Calculated properties

Within r2SCAN+U shifted to the HSE06 gap, Rb2Co(H2P2O7)2·2H2O (#2) is found to have a photon energy hν at the 1 per micron onset of direct absorption of 6.34 eV, a calculated optical absorption onset relative to Eg of 1.19 eV, a photon energy hν at the 10 per micron onset of direct absorption of 8.32 eV, a direct absorption coefficient at 589 nm of 0.00 per μm and an ideal solar cell efficiency η (thickness L = 0.5 μm, direct absorption) of 0.0 %.

Within r2SCAN shifted to the HSE06 gap, H8K3Tc (#121) is found to have a photon energy hν at the 1 per micron onset of direct absorption of 4.96 eV, a calculated optical absorption onset relative to Eg of 1.34 eV, a photon energy hν at the 10 per micron onset of direct absorption of 5.12 eV, a direct absorption coefficient at 589 nm of 0.00 per μm and an ideal solar cell efficiency η (thickness L = 0.5 μm, direct absorption) of 0.0 %.

Within r2SCAN+rVV10 shifted to the HSE06 gap, F2IRbTl2 (#11) is found to have a photon energy hν at the 1 per micron onset of direct absorption of 3.87 eV, a calculated optical absorption onset relative to Eg of 0.28 eV, a photon energy hν at the 10 per micron onset of direct absorption of 3.99 eV, a direct absorption coefficient at 589 nm of 0.00 per μm and an ideal solar cell efficiency η (thickness L = 0.5 μm, direct absorption) of 0.1 %.

NaFeBr3 (Ama2) was studied in r2SCAN+U+rVV10 shifted to the HSE06 gap, where its photon energy hν at the 1 per micron onset of direct absorption equals 3.79 eV, its calculated optical absorption onset relative to Eg equals 0.10 eV, its photon energy hν at the 10 per micron onset of direct absorption equals 4.75 eV, its direct absorption coefficient at 589 nm equals 0.00 per μm and its ideal solar cell efficiency η (thickness L = 0.5 μm, direct absorption) equals 0.3 %.

CeCsSSe (#187) was studied in r2SCAN+rVV10 shifted to the HSE06 gap, where its photon energy hν at the 1 per micron onset of direct absorption equals 3.02 eV, its calculated optical absorption onset relative to Eg equals 0.05 eV, its photon energy hν at the 10 per micron onset of direct absorption equals 5.17 eV, its direct absorption coefficient at 589 nm equals 0.00 per μm and its ideal solar cell efficiency η (thickness L = 0.5 μm, direct absorption) equals 3.7 %.

As2O7Tl4 (#164) was studied in r2SCAN shifted to the HSE06 gap, where its photon energy hν at the 1 per micron onset of direct absorption equals 3.84 eV, its calculated optical absorption onset relative to Eg equals 0.48 eV, its photon energy hν at the 10 per micron onset of direct absorption equals 4.26 eV, its direct absorption coefficient at 589 nm equals 0.00 per μm and its ideal solar cell efficiency η (thickness L = 0.5 μm, direct absorption) equals 0.3 %.

Within r2SCAN shifted to the HSE06 gap, LiAgPb2F6 (R-3) is found to have a photon energy hν at the 1 per micron onset of direct absorption of 5.23 eV, a calculated optical absorption onset relative to Eg of 0.22 eV, a photon energy hν at the 10 per micron onset of direct absorption of 6.08 eV, a direct absorption coefficient at 589 nm of 0.00 per μm and an ideal solar cell efficiency η (thickness L = 0.5 μm, direct absorption) of 0.0 %.

Within r2SCAN+rVV10 shifted to the HSE06 gap, C7H12ClNO6 (#2) is found to have a photon energy hν at the 1 per micron onset of direct absorption of 4.15 eV, a calculated optical absorption onset relative to Eg of 0.13 eV, a photon energy hν at the 10 per micron onset of direct absorption of 4.33 eV, a direct absorption coefficient at 589 nm of 0.00 per μm and an ideal solar cell efficiency η (thickness L = 0.5 μm, direct absorption) of 0.0 %.

Within r2SCAN shifted to the HSE06 gap, Ba4C3Cs3F5O9 (#186) is found to have a photon energy hν at the 1 per micron onset of direct absorption of 7.03 eV, a calculated optical absorption onset relative to Eg of 0.28 eV, a photon energy hν at the 10 per micron onset of direct absorption of 8.12 eV, a direct absorption coefficient at 589 nm of 0.00 per μm and an ideal solar cell efficiency η (thickness L = 0.5 μm, direct absorption) of 0.0 %.

CaO6PdSe (#149) was studied in r2SCAN shifted to the HSE06 gap, where its photon energy hν at the 1 per micron onset of direct absorption equals 3.62 eV, its calculated optical absorption onset relative to Eg equals 0.18 eV, its photon energy hν at the 10 per micron onset of direct absorption equals 3.77 eV, its direct absorption coefficient at 589 nm equals 0.00 per μm and its ideal solar cell efficiency η (thickness L = 0.5 μm, direct absorption) equals 0.9 %.

Within r2SCAN+U shifted to the HSE06 gap, CuMgMn3O8 (#12) is found to have a photon energy hν at the 1 per micron onset of direct absorption of 3.41 eV, a calculated optical absorption onset relative to Eg of 0.35 eV, a photon energy hν at the 10 per micron onset of direct absorption of 4.55 eV, a direct absorption coefficient at 589 nm of 0.00 per μm and an ideal solar cell efficiency η (thickness L = 0.5 μm, direct absorption) of 1.4 %.

(H3O)Sc(H5O2)F5·2H2O (#7) was studied in r2SCAN+rVV10 shifted to the HSE06 gap, where its photon energy hν at the 1 per micron onset of direct absorption equals 8.75 eV, its calculated optical absorption onset relative to Eg equals 0.46 eV, its photon energy hν at the 10 per micron onset of direct absorption equals 9.43 eV, its direct absorption coefficient at 589 nm equals 0.00 per μm and its ideal solar cell efficiency η (thickness L = 0.5 μm, direct absorption) equals 0.0 %.

Within r2SCAN+rVV10 shifted to the HSE06 gap, Hg3ZrSe2Br6 (P21/c) is found to have a photon energy hν at the 1 per micron onset of direct absorption of 3.27 eV, a calculated optical absorption onset relative to Eg of 0.23 eV, a photon energy hν at the 10 per micron onset of direct absorption of 3.56 eV, a direct absorption coefficient at 589 nm of 0.00 per μm and an ideal solar cell efficiency η (thickness L = 0.5 μm, direct absorption) of 2.2 %.

Within r2SCAN shifted to the HSE06 gap, AsBBaO5 (#152) is found to have a photon energy hν at the 1 per micron onset of direct absorption of 6.56 eV, a calculated optical absorption onset relative to Eg of 0.74 eV, a photon energy hν at the 10 per micron onset of direct absorption of 7.30 eV, a direct absorption coefficient at 589 nm of 0.00 per μm and an ideal solar cell efficiency η (thickness L = 0.5 μm, direct absorption) of 0.0 %.

BiGd3O14Sn4 (#166) was studied in r2SCAN shifted to the HSE06 gap, where its photon energy hν at the 1 per micron onset of direct absorption equals 5.31 eV, its calculated optical absorption onset relative to Eg equals 0.80 eV, its photon energy hν at the 10 per micron onset of direct absorption equals 5.42 eV, its direct absorption coefficient at 589 nm equals 0.00 per μm and its ideal solar cell efficiency η (thickness L = 0.5 μm, direct absorption) equals 0.0 %.

Within r2SCAN+rVV10 shifted to the HSE06 gap, SiI3 (R-3) is found to have a photon energy hν at the 1 per micron onset of direct absorption of 3.85 eV, a calculated optical absorption onset relative to Eg of 0.16 eV, a photon energy hν at the 10 per micron onset of direct absorption of 4.06 eV, a direct absorption coefficient at 589 nm of 0.00 per μm and an ideal solar cell efficiency η (thickness L = 0.5 μm, direct absorption) of 0.2 %.